Calculated properties

We ran r²SCAN on KAu₂F₇ [C2/c] and found that its VB1–VB2 splitting is 0.00 eV. We ran r²SCAN on Rb₂AgHgF₆ [Fm3̄m] and found that its enthalpy of formation is -2.1 eV/atom. We ran Stillinger-Weber (force field) on Hg2Zn2Se3Te [R3m] (remark: without LO-TO splitting) and found that its highest optical phonon frequency at Γ is 307 1/cm. When Ti₂Co₃Cu₂ [R3m] is calculated with PBEsol, the magnetic moment per atom is 0.3 Bohr magnetons per atom.